Simulation summary

[HSE06] monoclinic ZnSnGe2O6 in C2/c, monoclinic: computed band gap = 3.32 eV
[HSE06] WRh5 in P-62m: computed band gap = 0.00 eV